Computed values

| Crystal | Space group | Functional | Result |
|---|---|---|---|
| Ta2NbC3 | P-3m1 | PBEsol | volume of the conventional unit cell 65.74 Å³; number of atoms in the cell 6 |
| Cs2MgZnAg2Se4 | C222 | PBEsol | unit-cell volume 569.8 Å³; number of formula units Z 2 |
| Ga$_2$AlAs$_3$ | F222 | PBEsol | unit cell volume 438.8 Å³; number of atoms in the cell 24 |
| MgPb$_2$SSe$_2$ | P$\bar{3}$m1 | r2SCAN | unit cell volume 153.0 Å³; number of atoms in the cell 6 |
| Ti$_3$Tc$_2$Al | P$\bar{3}$m1 | r2SCAN | cell volume V (6 atoms) 90.66 Å³ |
| NaGeTaO$_5$ | C2/c | r2SCAN | conventional cell volume (Z = 4) 410.9 Å³; volume per atom 12.84 Å³ |
| ZnScS$_2$ | R$\bar{3}$m | BEEF-vdW | conventional cell volume (hexagonal axes) 224.2 Å³; number of formula units Z 3; volume per atom 18.68 Å³ |
| H$_2$InCrO$_4$ | Pm | MACE-MPA-0 (machine-learned potential) | unit-cell volume 73.98 Å³; number of formula units Z 1; volume per atom 9.247 Å³ |